Calculated properties

Task: estimate the HSE06 with spin–orbit coupling result for holes in SrNbVO6 (P3, No. 143).
Answer: Seebeck coefficient S at T = 600 K and doping concentration 1e+18 cm⁻³ 863 μV K⁻¹, Seebeck coefficient S at T = 600 K and doping concentration 1e+19 cm⁻³ 665 μV K⁻¹, Seebeck coefficient S at T = 600 K and doping concentration 1e+20 cm⁻³ 467 μV K⁻¹ and Seebeck coefficient S at T = 600 K and doping concentration 1e+21 cm⁻³ 270 μV K⁻¹

Q: What does HSE06 with spin–orbit coupling give for holes in LiBa4CuO4(CO3)2 (I-42m)?
A: The Seebeck coefficient S at T = 600 K and doping concentration 1e+18 cm⁻³ is 685 μV K⁻¹, the Seebeck coefficient S at T = 600 K and doping concentration 1e+19 cm⁻³ is 486 μV K⁻¹, the Seebeck coefficient S at T = 600 K and doping concentration 1e+20 cm⁻³ is 288 μV K⁻¹ and the Seebeck coefficient S at T = 600 K and doping concentration 1e+21 cm⁻³ is 99 μV K⁻¹.

Task: estimate the HSE06 with spin–orbit coupling result for electrons in the conduction band of MgHg2Cd2Te5 (I-4m2, No. 119).
Answer: Seebeck coefficient S at T = 600 K and doping concentration 1e+18 cm⁻³ -273 μV K⁻¹ and Seebeck coefficient S at T = 600 K and doping concentration 1e+19 cm⁻³ -113 μV K⁻¹

Task: estimate the HSE06 with spin–orbit coupling result for holes in calcite CaCO3 (R-3c).
Answer: Seebeck coefficient S at T = 600 K and doping concentration 1e+18 cm⁻³ 832 μV K⁻¹, Seebeck coefficient S at T = 600 K and doping concentration 1e+19 cm⁻³ 633 μV K⁻¹, Seebeck coefficient S at T = 600 K and doping concentration 1e+20 cm⁻³ 435 μV K⁻¹ and Seebeck coefficient S at T = 600 K and doping concentration 1e+21 cm⁻³ 238 μV K⁻¹

Task: estimate the r2SCAN with spin–orbit coupling result for electrons in the conduction band of NH4BAsO4F (Cc, No. 9).
Answer: Seebeck coefficient S at T = 600 K and doping concentration 1e+18 cm⁻³ -530 μV K⁻¹, Seebeck coefficient S at T = 600 K and doping concentration 1e+19 cm⁻³ -333 μV K⁻¹, Seebeck coefficient S at T = 600 K and doping concentration 1e+20 cm⁻³ -152 μV K⁻¹ and Seebeck coefficient S at T = 600 K and doping concentration 1e+21 cm⁻³ -40 μV K⁻¹

Q: What does HSE06 with spin–orbit coupling give for holes in Mo2Sb2O11 (R-3m, No. 166)?
A: The Seebeck coefficient S at T = 600 K and doping concentration 1e+18 cm⁻³ is 818 μV K⁻¹, the Seebeck coefficient S at T = 600 K and doping concentration 1e+19 cm⁻³ is 619 μV K⁻¹, the Seebeck coefficient S at T = 600 K and doping concentration 1e+20 cm⁻³ is 422 μV K⁻¹ and the Seebeck coefficient S at T = 600 K and doping concentration 1e+21 cm⁻³ is 227 μV K⁻¹.

Task: estimate the HSE06 with spin–orbit coupling result for holes in TiBe (Pm-3m).
Answer: Seebeck coefficient S at T = 600 K and doping concentration 1e+18 cm⁻³ 38 μV K⁻¹, Seebeck coefficient S at T = 600 K and doping concentration 1e+19 cm⁻³ 38 μV K⁻¹, Seebeck coefficient S at T = 600 K and doping concentration 1e+20 cm⁻³ 38 μV K⁻¹ and Seebeck coefficient S at T = 600 K and doping concentration 1e+21 cm⁻³ 35 μV K⁻¹

Q: What does HSE06 with spin–orbit coupling give for holes in In2AlF9 (P321)?
A: The Seebeck coefficient S at T = 600 K and doping concentration 1e+18 cm⁻³ is 858 μV K⁻¹, the Seebeck coefficient S at T = 600 K and doping concentration 1e+19 cm⁻³ is 659 μV K⁻¹, the Seebeck coefficient S at T = 600 K and doping concentration 1e+20 cm⁻³ is 461 μV K⁻¹ and the Seebeck coefficient S at T = 600 K and doping concentration 1e+21 cm⁻³ is 262 μV K⁻¹.

Task: estimate the r2SCAN with spin–orbit coupling result for electrons in Y3BiO7 (Cmcm).
Answer: Seebeck coefficient S at T = 600 K and doping concentration 1e+18 cm⁻³ -540 μV K⁻¹, Seebeck coefficient S at T = 600 K and doping concentration 1e+19 cm⁻³ -343 μV K⁻¹, Seebeck coefficient S at T = 600 K and doping concentration 1e+20 cm⁻³ -162 μV K⁻¹ and Seebeck coefficient S at T = 600 K and doping concentration 1e+21 cm⁻³ -47 μV K⁻¹

Q: What does r2SCAN with spin–orbit coupling give for electrons in Ba2Zn2P2O (C2/m)?
A: The Seebeck coefficient S at T = 600 K and doping concentration 1e+18 cm⁻³ is -475 μV K⁻¹, the Seebeck coefficient S at T = 600 K and doping concentration 1e+19 cm⁻³ is -280 μV K⁻¹ and the Seebeck coefficient S at T = 600 K and doping concentration 1e+20 cm⁻³ is -112 μV K⁻¹.

Q: What does r2SCAN with spin–orbit coupling give for electrons in the conduction band of indium oxyfluoride (InOF) (Fddd, No. 70)?
A: The Seebeck coefficient S at T = 600 K and doping concentration 1e+18 cm⁻³ is -413 μV K⁻¹, the Seebeck coefficient S at T = 600 K and doping concentration 1e+19 cm⁻³ is -222 μV K⁻¹ and the Seebeck coefficient S at T = 600 K and doping concentration 1e+20 cm⁻³ is -75 μV K⁻¹.

Task: estimate the HSE06 with spin–orbit coupling result for electrons in the conduction band of rubidium hexafluorozirconate (Rb2ZrF6) (P-3m1, No. 164) (remark: The electrons are so heavy that they may hop rather than move in bands, which the calculation assumes).
Answer: Seebeck coefficient S at T = 600 K and doping concentration 1e+18 cm⁻³ -811 μV K⁻¹, Seebeck coefficient S at T = 600 K and doping concentration 1e+19 cm⁻³ -613 μV K⁻¹, Seebeck coefficient S at T = 600 K and doping concentration 1e+20 cm⁻³ -415 μV K⁻¹ and Seebeck coefficient S at T = 600 K and doping concentration 1e+21 cm⁻³ -223 μV K⁻¹

Q: What does r2SCAN with spin–orbit coupling give for holes in PbTi3O7 (P21/m, No. 11)?
A: The Seebeck coefficient S at T = 600 K and doping concentration 1e+18 cm⁻³ is 705 μV K⁻¹, the Seebeck coefficient S at T = 600 K and doping concentration 1e+19 cm⁻³ is 507 μV K⁻¹, the Seebeck coefficient S at T = 600 K and doping concentration 1e+20 cm⁻³ is 309 μV K⁻¹ and the Seebeck coefficient S at T = 600 K and doping concentration 1e+21 cm⁻³ is 115 μV K⁻¹.

Q: What does r2SCAN with spin–orbit coupling give for electrons in the conduction band of Sr2As6O11 (P1, No. 1)?
A: The Seebeck coefficient S at T = 600 K and doping concentration 1e+18 cm⁻³ is -708 μV K⁻¹, the Seebeck coefficient S at T = 600 K and doping concentration 1e+19 cm⁻³ is -510 μV K⁻¹, the Seebeck coefficient S at T = 600 K and doping concentration 1e+20 cm⁻³ is -311 μV K⁻¹ and the Seebeck coefficient S at T = 600 K and doping concentration 1e+21 cm⁻³ is -115 μV K⁻¹.

Q: What does r2SCAN with spin–orbit coupling give for electrons in the conduction band of Tl2CdGeTe4 (I-42m, No. 121) (remark: The undoped crystal's own electrons and holes change the coefficient by 10 μV/K or more up to 10¹⁸ per cm³ at 600 K and up to 10¹⁹ at 900 K, and the second set's often at heavier doping and lower temperature too. Those values hang on the gap, and on giving electrons and holes the same relaxation time. r2SCAN usually makes a gap too narrow. HSE06 gives these bands a gap of 0.59 eV)?
A: The Seebeck coefficient S at T = 600 K and doping concentration 1e+18 cm⁻³ is -321 μV K⁻¹, the Seebeck coefficient S at T = 600 K and doping concentration 1e+19 cm⁻³ is -378 μV K⁻¹, the Seebeck coefficient S at T = 600 K and doping concentration 1e+20 cm⁻³ is -202 μV K⁻¹ and the Seebeck coefficient S at T = 600 K and doping concentration 1e+21 cm⁻³ is -65 μV K⁻¹.

Q: What does r2SCAN with spin–orbit coupling give for electrons in BaHgSn (P63/mmc) (remark: The undoped crystal's own electrons and holes change the coefficient by 10 μV/K or more up to 10²⁰ per cm³ at 300 K, up to 10²⁰ at 600 K and up to 10²¹ at 900 K, and the second set's often at heavier doping and lower temperature too. Those values hang on the overlap, and on giving electrons and holes the same relaxation time. r2SCAN can close a real gap)?
A: The Seebeck coefficient S at T = 600 K and doping concentration 1e+18 cm⁻³ is -20 μV K⁻¹, the Seebeck coefficient S at T = 600 K and doping concentration 1e+19 cm⁻³ is -22 μV K⁻¹, the Seebeck coefficient S at T = 600 K and doping concentration 1e+20 cm⁻³ is -43 μV K⁻¹ and the Seebeck coefficient S at T = 600 K and doping concentration 1e+21 cm⁻³ is -90 μV K⁻¹.